| Crystal | Symmetry | Method | Result |
|---|---|---|---|
| Cu2ZnTiS2Se2 | Fmm2 | PET-OMat-S (machine-learned potential) | conventional cell volume 665.2 Å³; number of formula units Z 4 |
| MgZnO₂ (magnesium zinc oxide) | R3m | PET-OMat-S (machine-learned potential) | conventional cell volume (hexagonal axes) 147.7 Å³; number of formula units Z 3 |
| Pb4S3Se | R-3m | r²SCAN | conventional cell volume (hexagonal axes) 656.0 Å³; number of formula units Z 3 |
| Cs₃PbCe₃Te₈ (cesium lead cerium telluride) | R3̄m | r²SCAN+rVV10 | conventional cell volume (hexagonal axes, 45 atoms) 1933 Å³ |